When P42/mnm TaO2(110) on Pnma PtSi(011) is calculated with r²SCAN+rVV10, the work of separation is 1.62 J/m2, the minimum interfacial distance is 1.66 Å and the contact potential difference Φ(TaO2) − Φ(PtSi) is -1.04 eV. We ran Boltzmann equation in r²SCAN on BiScTeO6 in P-31c and found that its ratio of coherence conductivity κ_c to total lattice thermal conductivity κ_L at room temperature (BTE with the r2SCAN functional) is 10.86 %, its κ_L anisotropy (max/min) at room temperature from the r²SCAN phonon BTE is 1.12, its 300 K lattice thermal conductivity (LTC) in the lowest-κ direction from r2SCAN Boltzmann transport calculations is 3.32 W/m·K, its r2SCAN BTE mode-averaged phonon linewidth normalized by frequency at room temperature is 1.85 % and its orientationally averaged κ_lat at room temperature from r2SCAN is 3.58 W/m·K. When ordered Zr0.5Ti0.5V5 in C2/m is calculated with WC, the atomic volume is 14.1 Å3/atom. When Ti7Sn4 intermetallic in R-3m is calculated with r2SCAN meta-GGA, the logarithmic derivative of the magnetic moment with respect to volume is 3.30 and the incompressibility K is 103 GPa.